First-principles data

PtAu3 in Pmmm, V_Au (q = 0) center (next to 10 Au and 2 Pt), 32-atom cell / r2SCAN / average outward relaxation of the first-neighbor shell around the defect -0.054 angstrom / displacement d_max of the most displaced host atom 0.070 angstrom
Pb2CdSe2Te in Immm, V_Te (q = 0) center, 30-atom cell / r2SCAN / average outward relaxation of the first-neighbor shell around the defect -0.091 angstrom / displacement d_max of the most displaced host atom 0.274 angstrom